Computed values

Cd(SO2)2(AsF6)2 in Fdd2 by r2SCAN → hole mass (along a) 6.3 m_e, hole mass (along b) 12 m_e, hole mass (along c) 20 m_e
TiTaGaC in P6<sub>3</sub>mc by r2SCAN → nearest neighbours (Ti–C) 2.11 Å, nearest neighbours (Ta–C) 2.18 Å, nearest neighbours (Ti–Ga) 2.79 Å
ordered Hf<sub>0.5</sub>Zr<sub>0.5</sub>O<sub>2</sub> in Cmmm by r2SCAN → elastic constant (C44) 101 GPa, elastic constant (C55) 107 GPa, elastic constant (C66) 40.1 GPa
(11-2) Rb<sub>3</sub>BO<sub>4</sub> surface in P2<sub>1</sub>/c by r2SCAN (remark: perhaps lowered by a distortion) → surface energy 0.3 J/m2
Li<sub>4</sub>TcO<sub>4</sub> in P-1 by r2SCAN → mean spins with what they induce (Tc) 2.16 μB
kesterite CZGeS by r2SCAN → elastic constant (C16) -0.5 GPa
Rb<sub>2</sub>MnTeO<sub>6</sub> in P-31c by r2SCAN+U → Curie Weiss temperature -5.9 K
ordered In<sub>0.5</sub>Ga<sub>2.5</sub>As<sub>2</sub> in R3m by HSE06 with spin–orbit coupling → undoped carriers of each sign (300 K) 2e+21 per cm³, undoped carriers of each sign (600 K) 2e+21 per cm³, undoped carriers of each sign (900 K) 2e+21 per cm³
amorphous 62.4TiO<sub>2</sub>-17.6Ga<sub>2</sub>O<sub>3</sub>-20SiO<sub>2</sub> (mol%) by r2SCAN+rVV10 (remark: a learned potential made the glass) → mean Born charge (Ga) 3.27 e, mean Born charge (O) -2.21 e, mean Born charge (Si) 3.79 e, mean Born charge (Ti) 4.69 e
NbPt5Zn4 in P4/mmm by r2SCAN → permittivity at 633 nm (ε1) -8.0, permittivity at 633 nm (ε2) 19
MgPd<sub>3</sub>O<sub>6</sub> in Cmmm by r2SCAN → isochoric specific heat at 298 K 0.412 J/(g K)
Ti4Ge2CN in P-3m1 by r2SCAN → colour CIELAB (L*) 76, colour CIELAB (a*) 0.00, colour CIELAB (b*) 3, colour CIELAB (C*) 3